{"compound": "Ir2SiO7", "space_group": "P2", "method": "r²SCAN+rVV10", "unit cell volume [Å³]": 942.4, "number of atoms in the cell": 80}